DFT results

DFT (r2SCAN) predicts that lithium hexahydroaluminate (#14) has a distance to the next valence band of 0.47 eV.

DFT (r2SCAN) gives NiRu4Ir4 (I4/mmm) a plasma frequency of 5.34 eV, a rms Fermi velocity of 4.45 ×10⁵ m/s, a resistivity times mean free path of 8.41 ×10⁻¹⁶ Ω m², a lowest plasma frequency of 4.94 eV, a highest plasma frequency of 6.08 eV and a resistivity times mean free path along best axis of 6.46 ×10⁻¹⁶ Ω m².

r2SCAN+rVV10 shifted to the HSE06 gap predicts that Rb₃Ca₂Br₂Cl₅ (#139) has an onset of direct absorption at 1 per μm of 5.96 eV, a theoretical onset above band gap of 0.07 eV, an onset of direct absorption at 10 per μm of 6.69 eV, a direct absorption at 589 nm of 0.00 per μm and an efficiency of an ideal solar cell 0.5 μm thick by direct absorption of 0.0 %.

DFT (r2SCAN) gives Nb₆MoRu (#200) a field gradient Vzz (Nb) of 12.8 ×10²¹ V/m², a field gradient's asymmetry (Nb) of 0.08, a quadrupole coupling size (Nb) of 99.0 MHz, a highest NQR line (Nb) of 16.5 MHz, a field gradient Vzz (Mo) of 0.00 ×10²¹ V/m² and a field gradient Vzz (Ru) of 0.00 ×10²¹ V/m².

DFT (LDA) gives half-Heusler TiRhSb a shear modulus (Hill average) of 61.65 GPa, a Young's modulus (Hill average) of 164.7 GPa, an elastic constant C11 of 239.8 GPa, an elastic constant C12 of 130.2 GPa and an elastic constant C44 of 66.72 GPa.

r2SCAN+rVV10 with HSE06 band edges predicts that NdSe (100) (Fm-3m)/Ag₂ZnSnS₄ (001) (I-42m) (remark: this method failed a lab check: a barrier's change between two metals on one substrate; 4f levels left out) has an electron barrier of 0.16 eV and a hole barrier of 1.16 eV.

r2SCAN+rVV10 gives C₁₆H₁₂CoN₆S₂ (#15) an energy above hull of 237 meV/atom, a cohesive energy of 5.14 eV/atom and a density of 1.66 g/cm³.

DFT (r2SCAN) gives the (023) surface of Hf4GaC2 (Cmcm) a work function of 3.6 eV.

r2SCAN+U+rVV10 gives CoMn₃O₈ (#166) a volume of 10 Å³/atom.

DFT (r2SCAN) predicts that Cu₃Sn₃S₈ (#166) has a resistivity times mean free path along worst axis of 139 ×10⁻¹⁶ Ω m² and a spin polarisation of current of -100 %.

r2SCAN with HSE06 band edges predicts that AlP (110) covered by Ga (remark: this method failed a lab check: a barrier's change between two contacts on one III–V crystal; this method failed a lab check: a barrier's change between two nitrides or other such compounds on Si or Ge) has an electron barrier of 0.879 eV and a hole barrier of 1.38 eV.

DFT (r2SCAN) gives Zr₄RhCu₃ (#166) a resistivity times mean free path along worst axis of 15.5 ×10⁻¹⁶ Ω m².

hybrid DFT (HSE06) gives Y_Ce in ceria (cerium(IV) oxide) a transition level above valence band (+2/+1) of 1.01 eV, a transition level below conduction band (+2/+1) of 2.50 eV, a transition level above valence band (+1/-1) of 1.19 eV and a transition level below conduction band (+1/-1) of 2.32 eV.

DFT (PBEsol) gives YAu₂Ga₃ (#191) a lowest optical phonon at the zone centre (negative if imaginary) of -57.15 cm⁻¹.

r2SCAN+rVV10 predicts that C₂₂H₂₄N₄O₄Zn (#2) has an electron mass (at 10° from a) of 3.5 m_e and an electron mass (at 11° from [01−1]) of 15 m_e.

r2SCAN+U gives NaCuPO4 (P21/c) a largest spin moment within a sphere of 0.77 μB, a mean spin splitting in the top 1 eV of filled states of 0.027 eV, a mean spin splitting in the bottom 1 eV of empty states of 0.007 eV and a best other order less best altermagnet of 0.5 meV per magnetic atom.

hybrid DFT (HSE06) predicts that the (100) surface plane of Ti₂ZnSn (#139) (6.0 Å thin film) has a work function of 3.9 eV.

DFT (r2SCAN) predicts that TbPO4 (P21/c) has an electron density of states mass of 1.7 m_e, an effective density of conduction states at 300 K of 5.4e+19 per cm³, a distance to the next conduction band of 0.01 eV, a hole mass of 4.7 m_e, a hole density of states mass of 6.4 m_e and an effective density of valence states at 300 K of 4e+20 per cm³.

DFT (r2SCAN) predicts that AuRh₂Se₄ (#227) (remark: metallic, and in good metals electrons carry most of the heat) has a bulk over shear modulus of 4.99, a longitudinal sound speed of 3.99 km/s, a transverse sound speed of 1.59 km/s, a mean sound speed of 1.80 km/s, a Debye temperature of 194 K and a minimum lattice thermal conductivity of 0.53 W/(m K).

DFT (r2SCAN) predicts that Cu₂Sb₃ (#167) has a states at Fermi level with spin-orbit coupling of 0.36 per eV per atom.

GW (G0W0@r2SCAN) predicts that HgCd₇Te₈ (#216) has a quasiparticle weight at valence top of 0.76, a quasiparticle weight at conduction bottom of 0.78 and a theoretical band gap with spin-orbit coupling of 1.19 eV.

r2SCAN+U predicts that a random alloy of CaAl₁.₂₅V₀.₇₅O₄ (#62) has a mixing energy of 12.2 meV/atom, an interaction parameter of 0.182 eV per shared site, a density of 4.23 g/cm³ and a volume above Vegard's law of 0.2 %.

DFT (r2SCAN) predicts that Ba₅Rh₂ (#15) has a field gradient Vzz (Rh) of -4.58 ×10²¹ V/m² and a field gradient's asymmetry (Rh) of 0.53.

hybrid DFT (HSE06) gives Mg₂AgAu₃Zn₁₀ (#8) a density of states within about 0.4 eV of the Fermi level of 0.234 states/eV per atom.

WC gives TiCo4Ir (F-43m) a density of states within about 0.2 eV of the Fermi level of 1.246 states/eV per atom, a spin polarisation near the Fermi level of -60.07 % and a largest spin moment on one atom of 1.539 μB.

DFT (r2SCAN) gives YAgZn₁₀ (#47) a permittivity at 633 nm (ε1) of -2.0 and a permittivity at 633 nm (ε2) of 28.

DFT (r2SCAN) gives Sr₃Ag₂Au₉ (#71) a plasma frequency of 3.98 eV, a rms Fermi velocity of 7.19 ×10⁵ m/s, a resistivity times mean free path of 24.0 ×10⁻¹⁶ Ω m², a lowest plasma frequency of 3.45 eV, a highest plasma frequency of 4.86 eV and a resistivity times mean free path along best axis of 16.4 ×10⁻¹⁶ Ω m².

DFT (r2SCAN) gives CaCd₂As₂ (#164) (at a temperature of 300 K) a cubic forces at classical thermal displacements percent of harmonic of 23, a four phonon percent of heat carrying phonons scattering of 8 and a tunnelling percent of conductivity of 6.

DFT (r2SCAN) gives WRh3Al2 (P4/mmm) a nearest neighbours (Rh–Al) of 2.55 Å and a nearest neighbours (W–Rh) of 2.76 Å.

SevenNet-0 (machine-learned potential) predicts that CsRb3K2As2 (P3m1) (+2% uniaxial strain along [0001]) has a volume of 44 Å³/atom.

DFT (r2SCAN) predicts that Mn₃Pd₄Sn (#139) has a reflectance (450 nm) of 54 %, a reflectance (550 nm) of 55 %, a reflectance (633 nm) of 55 % and a reflectance (650 nm) of 56 %.

a learned potential, on a structure that the potential relaxed and DFT didn't predicts that CaBi₂O₆ (#150) has a volume by a learned potential, on a structure that it relaxed and DFT didn't of 13.86 Å³ per atom, a formation energy by a learned potential, on a structure that it relaxed and DFT didn't of -1.460 eV per atom and an energy above rivals by a learned potential, on a structure that it relaxed and DFT didn't of 22 meV per atom.